r2SCAN meta-GGA gives Ca4Al2Ge2AsP (space group Pm) (remark: doubtful) an optical extinction coefficient at a wavelength of 589 nm of 1.122.
MS0 predicts that Sn substituting for Zn in ZnWO4 (space group P2/c) (1 in 4) (remark: doubtful: it includes the strain energy of another functional's geometry) has an energy of substitution of 1.53 eV.
r2SCAN+U ΔSCF, scaled to measurement gives Na$_3$YI$_2$Br$_4$ (space group P2$_1$/c) an estimated energy of the first Ce³⁺ 4f–5d absorption band of 3.33 eV.
PET-MAD-S 1.6 (machine-learned potential) gives ordered In$_{0.8}$Ga$_{0.2}$N (space group I$\bar{4}$) a formation enthalpy of -0.21 eV atom⁻¹.
r2SCAN+D3(BJ) predicts that LaGaO$_2$S (space group P4mm) has a calculated E$_g$ (direct) of 1.901 eV.
HSE06 hybrid DFT predicts that C$_9$H$_7$Mo$_2$N$_7$O$_6$ (space group P$\bar{1}$) has a calculated lowest direct bandgap of 3.00 eV and a calculated band gap with SOC of 3.00 eV.
r2SCAN meta-GGA predicts that Ir$_2$AgZn$_3$ (space group Cmmm) has an ε$_2$^inter(3 eV) of 10 and an ε$_2$^inter(5 eV) of 7.0.
r2SCAN meta-GGA predicts that ordered Na$_{0.5}$Li$_{0.5}$TbSe$_2$ (space group Imma) (remark: 4f levels left out) has a ΔE$_{hull}$ of 8 meV atom⁻¹ and a density ρ of 5.60 g/cm³.
r2SCAN+rVV10 gives Cs$_4$H$_2$IBr (space group P2/m) an n-type DOS effective mass of 0.53 mₑ, a CB effective density of states at room temperature of 9.8e+18 per cm³, a splitting between the lowest and second-lowest conduction bands of 0.26 eV, a hole effective mass of 13 mₑ, a hole DOS mass m$_{dh}$ of 7.9 mₑ and a N$_v$ at room temperature of 5.6e+20 per cm³.
HSE06 hybrid DFT predicts that a defect pair of iron on the gallium site and germanium on the gallium site in wurtzite GaN (space group P6$_3$mc) has a total magnetic moment in charge state +1 of 5 Bohr magnetons and a total magnetic moment in charge state 0 of 4 Bohr magnetons.
r2SCAN meta-GGA predicts that ordered In$_{0.75}$Ga$_{0.25}$P (space group P$\bar{4}$3m) has a bulk modulus K of 72 GPa.
r2SCAN meta-GGA predicts that CaMg2MnSe4 (space group I4/mmm) has a single-axis rms displacement u$_{rms}$ (Ca, 298 K) of 0.094 Å, a single-axis rms displacement u$_{rms}$ (Mg, 298 K) of 0.122 Å, a single-axis rms displacement u$_{rms}$ (Mn, 298 K) of 0.124 Å and a single-axis rms displacement u$_{rms}$ (Se, 298 K) of 0.095 Å.